DFT results

C₂N₄O₄Se₃ (#15) / r2SCAN+D3(BJ) / conventional cell volume (52 atoms): 829.9 Å³ / volume per atom: 15.96 Å³